Q: What does r2SCAN+rVV10 give for monoclinic Sr₄AsPBr₂ (P2/m)?
A: The mean phonon frequency (Sr) is 113 cm-1, the mean phonon frequency (As) is 141 cm-1, the mean phonon frequency (P) is 221 cm-1 and the mean phonon frequency (Br) is 78 cm-1.

Task: estimate the r2SCAN+rVV10 result for rhombohedral K₃Dy₃PaS₈ (R-3m) (remark: 4f levels left out).
Answer: energy above hull 21 meV/atom, density 4.43 g/cm³, net moment without 4f moments 0.00 μB per formula unit and formation energy with spin-orbit coupling -2.119 eV/atom

Q: What does r2SCAN+rVV10 shifted to the HSE06 gap give for triclinic C₂₀H₁₂FeN₈Pt (P-1)?
A: The refractive index at 589 nm (at 11° from b) is 1.83, the refractive index at 589 nm (at 47° from a) is 2.02 and the refractive index at 589 nm (at 40° from c) is 2.34.

Q: What does r2SCAN+rVV10 give for Fe2PdS4 (P4122)?
A: The formation energy is -0.47 eV/atom.

Task: estimate the r2SCAN result for MgHfGa (P63/mmc).
Answer: interband ε2 (3 eV) 16 and interband ε2 (5 eV) 12

Q: What does HSE06 give for hafnium substituting for platinum (Hf_Pt) in tetragonal diplatinum silicide (1 in 16) (remark: doubtful)?
A: The substitution energy is 1.21 eV.

Q: What does HSE06 give for tetragonal PtPdAgAl (P4mm) (remark: doubtful: it includes the strain energy of another functional's geometry)?
A: The formation energy is -0.77 eV/atom.

Task: estimate the WC result for tetragonal Y₃Cu₂Ag (P4/mmm).
Answer: volume 21.1 Å³/atom

Q: What does r2SCAN+U give for monoclinic BaCuIrO₅ (C2/c)?
A: The field gradient Vzz (Ba) is 14.1 ×10²¹ V/m², the field gradient's asymmetry (Ba) is 0.21, the quadrupole coupling size (Ba) is 80.7 MHz, the highest NQR line (Ba) is 40.6 MHz, the field gradient Vzz (Cu) is -16.7 ×10²¹ V/m² and the field gradient's asymmetry (Cu) is 0.06.

Q: What does r2SCAN give for LaRu2Si2N (I4/mmm)?
A: The elastic constant (C11) is 258 GPa, the elastic constant (C12) is 126 GPa, the elastic constant (C13) is 152 GPa, the elastic constant (C33) is 276 GPa, the elastic constant (C44) is 67.3 GPa and the elastic constant (C66) is 91.0 GPa.

Task: estimate the r2SCAN+rVV10 result for monoclinic C₁₃H₈O₃S (C2/c).
Answer: computed band gap 2.88 eV

Task: estimate the r2SCAN result for tetragonal Hf₂NbPd (P4/mmm).
Answer: colour CIELAB (L*) 82, colour CIELAB (a*) -4, colour CIELAB (b*) 8 and colour CIELAB (C*) 9

Q: What does r2SCAN+SOC give for holes in tetragonal CaCu₂O₄ (I4₁/a) (remark: The undoped crystal's own electrons and holes change the coefficient by 10 μV/K or more up to 10¹⁸ per cm³ at 600 K and up to 10¹⁹ at 900 K, and the second set's often at heavier doping and lower temperature too. Those values, of which some even have their sign reversed, hang on the gap, and on giving electrons and holes the same relaxation time. r2SCAN usually makes a gap too narrow; The holes are so heavy that they may hop rather than move in bands, which the calculation assumes)?
A: The Seebeck coefficient at 300 K (doping 1e+18 per cm³) is 804 μV/K, the Seebeck coefficient at 300 K (doping 1e+19 per cm³) is 606 μV/K, the Seebeck coefficient at 300 K (doping 1e+20 per cm³) is 407 μV/K and the Seebeck coefficient at 300 K (doping 1e+21 per cm³) is 207 μV/K.

Task: estimate the HSE06+SOC result for holes in Ag3(SeO4)F (P-43m).
Answer: Seebeck coefficient at 300 K (doping 1e+18 per cm³) 656 μV/K, Seebeck coefficient at 300 K (doping 1e+19 per cm³) 458 μV/K, Seebeck coefficient at 300 K (doping 1e+20 per cm³) 264 μV/K and Seebeck coefficient at 300 K (doping 1e+21 per cm³) 106 μV/K

Q: What does r2SCAN+rVV10 give for monoclinic BaTeO₃ (barium tellurite) (P2₁/c)?
A: The formation energy is -2.12 eV/atom.

Task: estimate the r2SCAN result for L12 TiPt₃ (Pm-3m).
Answer: nearest neighbours (Ti–Pt) 2.77 Å

Q: What does r2SCAN give for trigonal CaLaPd₂P₂ (P-3m1)?
A: The mean interband ε2 from 800 to 2500 nm is 13.

Task: estimate the LDA result for cubic Ba₂RuHgO₆ (Fm-3m).
Answer: net magnetic moment 0.20 μB/atom

Task: estimate the r2SCAN result for trigonal Ac₂PH₂Br (P-3m1).
Answer: electrons per atom (filled shells, Ac 6d) 1.9, electrons per atom (filled shells, Ac 5f) 0.4, band centre from the valence band top (filled shells, Ac 5f) -1.83 eV, electrons per atom (filled shells, P 3p) 3.8, band centre from the valence band top (filled shells, P 3p) -0.75 eV and electrons per atom (filled shells, H 1s) 1.1

Q: What does r2SCAN+U give for trigonal BaSrNiF₆ (P-31c)?
A: The other spins edge below the valence band top is 0.12 eV and the other spins edge above the conduction band bottom is 0.14 eV.

Task: estimate the PBEsol+DMFT result for AuCd-type NbPt.
Answer: largest lasting moment of a d shell in the paramagnet 0.160 μB, largest instantaneous moment of a d shell 1.742 μB and mass enhancement of the quasiparticles 1.124

Task: estimate the r2SCAN result for orthorhombic Sc₂Ni₃ (Immm).
Answer: electrons per atom (filled shells, Sc 3d) 1.9, band centre from the Fermi level (filled shells, Sc 3d) -2.28 eV, electrons per atom (filled shells, Ni 3d) 8.9 and band centre from the Fermi level (filled shells, Ni 3d) -2.10 eV

Task: estimate the PBEsol result for Al5InSb2As4 (P3m1).
Answer: onset of strong absorption (10 per μm) 2.089 eV, reflectance at 589 nm 39.12 %, refractive index at 589 nm 4.281, extinction coefficient at 589 nm 0.489, refractive index at 193 nm 0.915 and extinction coefficient at 193 nm 2.394

Q: What does r2SCAN with HSE06 band edges give for hydrogen at an interstitial site (Hᵢ) in kyanite (Al₂SiO₅) (P-1)?
A: The transition level above valence band (+1/-1) is 4.89 eV and the transition level below conduction band (+1/-1) is 2.81 eV.

Task: estimate the r2SCAN result for tetragonal V₄FeIr₅ (P4/mmm).
Answer: states at the Fermi level per eV per atom of its element (V 3d) 1.02, states at the Fermi level per eV per atom of its element (Fe 3d) 0.73 and states at the Fermi level per eV per atom of its element (Ir 5d) 0.41

Task: estimate the HSE06+D3 result for C26H8F4N4S2 (P21/c) (at 0.5 GPa).
Answer: longest distance from N to its first shell of neighbours 1.156 Å and change in volume -4.163 %

Q: What does r2SCAN give for hexagonal Y₂CuAuO₄ (P-6m2)?
A: The electron Frohlich coupling is 1.44, the electron polaron binding is 77 meV, the electron polaron mass is 0.77 m_e, the hole Frohlich coupling is 4.02, the hole polaron binding is 228 meV and the mean longitudinal polar phonon is 52 meV.

Q: What does HISS give for neutral antisite magnesium on the tin sublattice (Mg_Sn) in monoclinic Mg₂Au₄Sn (C2/m) (42-atom cell)?
A: The density of states within about 0.4 eV of the Fermi level is 0.247 states/eV per atom.

Q: What does HSE12 give for tetragonal Fe₆InSb (P4/mmm) (+1.2% biaxial strain in the (001) plane)?
A: The density of states within about 0.2 eV of the Fermi level is 0.267 states/eV per atom, the spin polarisation near the Fermi level is -44.37 % and the largest spin moment on one atom is 3.260 μB.

Task: estimate the r2SCAN shifted to the HSE06 gap result for orthorhombic AgNb₄O₉(AsO₄) (Cmcm).
Answer: onset of direct absorption at 1 per μm 4.10 eV, computed onset above band gap 0.21 eV, onset of direct absorption at 10 per μm 4.72 eV, direct absorption at 589 nm 0.00 per μm and efficiency of an ideal solar cell 0.5 μm thick by direct absorption 0.0 %

Task: estimate the r2SCAN with HSE06 band edges result for a missing aluminum atom (v_Al) in tetragonal AgZn₂AlSe₄ (I-42m) (remark: further charges may be stable).
Answer: zero phonon line (electron capture at charge 0) 1.44 eV, relaxation energy (electron capture at charge 0) 1.62 eV, mean phonon energy (electron capture at charge 0) 18 meV, lower bound on the Huang Rhys factor (electron capture at charge 0) 88.4 and classical barrier to nonradiative capture (electron capture at charge 0) 0.01 eV

Q: What does r2SCAN give for orthorhombic V₃N (Cmc2₁) (remark: the magnetic order is undecided)?
A: The largest atomic moment is 0.31 μB, the magnetisation is 0.08 T, the size of the spin polarisation at Fermi level is 14 % and the lead of parallel spins over the best other order is -1 meV per magnetic atom.